Calculated properties

| formula | space group | case | theory | result |
|---|---|---|---|---|
| Pd3Zn | Pmmn | - | r²SCAN | unscreened plasma energy of free electrons 3.98 eV; least unscreened plasma energy over polarisations 3.07 eV; plasmonic quality −ε1/ε2 at 633 nm 0.34; sunlight absorbed by an opaque piece 37 %; daylight through a 10 nm film 24 %; width of hyperbolic range 0.00 eV |
| ordered Ba0.5Sr0.5In2S2Se2 | C222, no. 21 | at 4 GPa | HSE12 | volume 26.2 Å³/atom |
| La2Mn2O3Se2 | I4/mmm | (101) surface, ending in half a plane of MnO over La | r²SCAN | surface energy 0.90 J/m2 |
| BaLa2Se3 | P-3m1, no. 164 | +3.6% shear strain between [11-20] and [0001] | PET-MAD-S 1.6 (machine-learned potential) | lowest optical phonon at the zone centre (negative if imaginary) 65.31 cm⁻¹ |
| VNi5 | F-43m, no. 216 | - | SevenNet-l3i5 (machine-learned potential) | bulk modulus 176 GPa |
| Rb2WS4 | Pnma, no. 62 | - | r2SCAN+rVV10 | elastic constant (C44) 7.9 GPa; elastic constant (C55) 11.0 GPa; elastic constant (C66) 9.1 GPa |
| DyPdPb | P-62m, no. 189 | - | r²SCAN | rms displacement at 298 K (Dy, c) 0.087 Å; rms displacement at 298 K (Dy, perpendicular to c) 0.095 Å; rms displacement at 298 K (Pd, c) 0.130 Å; rms displacement at 298 K (Pd, perpendicular to c) 0.093 Å; rms displacement at 298 K (Pb, c) 0.096 Å; rms displacement at 298 K (Pb, perpendicular to c) 0.084 Å |
| LuY15O24 | C2 | - | r²SCAN | field gradient Vzz (Lu) -13.1 ×10²¹ V/m²; field gradient's asymmetry (Lu) 0.37; quadrupole coupling size (Lu) 1105 MHz; highest NQR line (Lu) 233 MHz |